| formula | symmetry | theory | computed VBM-to-CBM gap of the insulating spin channel [eV] |
|---|---|---|---|
| trigonal AgCrNpO6 | P-31c, #163 | DFT (r2SCAN) | 2.08 |